Computed values

formula  space group  case  theory  remark  E_FS(CH4 dissociation, adjacent fragments, r²SCAN) [eV]
Zn6GaHfTiO4N5  Cc  (010) surface  r2SCAN  on (010), C next to Hf, H to O  -0.46